{"compound": "orthorhombic Nd(SeO3)Cl", "space_group": "Pnma", "method": "DFT (r2SCAN)", "remark": "4f levels left out", "energy above the convex hull [meV atom⁻¹]": 0.0, "ρ_calc [g/cm³]": 5.00}
{"compound": "orthorhombic CsSr2BiO5", "space_group": "Immm", "method": "DFT (r2SCAN)", "energy above the convex hull [meV atom⁻¹]": 0.0, "cohesive energy [eV/atom]": 4.42, "ρ_calc [g/cm³]": 6.24, "energy of formation including the spin-orbit interaction [eV/atom]": -2.059}
{"compound": "monoclinic Li4PbGeO6", "space_group": "C2", "method": "DFT (r2SCAN)", "energy above the convex hull [meV atom⁻¹]": 24, "cohesive energy [eV/atom]": 4.34, "ρ_calc [g/cm³]": 5.74, "energy of formation including the spin-orbit interaction [eV/atom]": -1.815}
{"compound": "monoclinic C4H11NO3S", "space_group": "P21/c", "method": "r²SCAN+rVV10", "energy above the convex hull [meV atom⁻¹]": 95, "cohesive energy [eV/atom]": 4.15, "ρ_calc [g/cm³]": 1.54}
{"compound": "TlFe(SO4)2", "space_group": "R-3", "method": "r²SCAN+U", "energy above the convex hull [meV atom⁻¹]": 0.0, "ρ_calc [g/cm³]": 4.47, "energy of formation including the spin-orbit interaction [eV/atom]": -1.576}
{"compound": "rhombohedral CsPaN2", "space_group": "R-3m", "method": "DFT (r2SCAN)", "energy above the convex hull [meV atom⁻¹]": 0.0, "cohesive energy [eV/atom]": 5.48, "ρ_calc [g/cm³]": 8.08, "energy of formation including the spin-orbit interaction [eV/atom]": -1.340}
{"compound": "alpha-Na2NpO4", "experiment": "formation enthalpy = -1763.8 kJ/mol, or -2.6115 eV/atom (α, 298.15 K)", "method": "DFT (r2SCAN)", "energy above the convex hull [meV atom⁻¹]": 0.0, "cohesive energy [eV/atom]": 5.23, "ρ_calc [g/cm³]": 6.05, "energy of formation including the spin-orbit interaction [eV/atom]": -2.712}
{"compound": "trigonal Cs3CaSn2F9", "space_group": "P-3m1", "method": "DFT (r2SCAN)", "energy above the convex hull [meV atom⁻¹]": 95, "cohesive energy [eV/atom]": 4.20, "ρ_calc [g/cm³]": 4.63, "energy of formation including the spin-orbit interaction [eV/atom]": -2.956}
{"compound": "monoclinic Cs2SiH4F2", "space_group": "C2/m", "method": "DFT (r2SCAN)", "energy above the convex hull [meV atom⁻¹]": 37, "cohesive energy [eV/atom]": 3.20, "ρ_calc [g/cm³]": 3.71}
{"compound": "monoclinic BaNd2Mo4O16", "space_group": "C2/c", "method": "DFT (r2SCAN)", "remark": "4f levels left out", "energy above the convex hull [meV atom⁻¹]": 0.0, "ρ_calc [g/cm³]": 5.29}
{"compound": "orthorhombic Na2Pb2InBr7", "space_group": "Imm2", "method": "r²SCAN+rVV10", "energy above the convex hull [meV atom⁻¹]": 73, "cohesive energy [eV/atom]": 2.97, "ρ_calc [g/cm³]": 4.54, "energy of formation including the spin-orbit interaction [eV/atom]": -1.136}
{"compound": "triclinic Co9FeO20", "space_group": "P-1", "method": "r²SCAN+U+rVV10", "energy above the convex hull [meV atom⁻¹]": 220, "ρ_calc [g/cm³]": 5.02}